At the the Bethe-Salpeter equation for an X-ray absorption spectrum (on r²SCAN's bands) level, cubic zirconia shows a X-ray absorption cross section at the first maximum of the oxygen K edge from the Bethe–Salpeter equation of 1.79 Mb.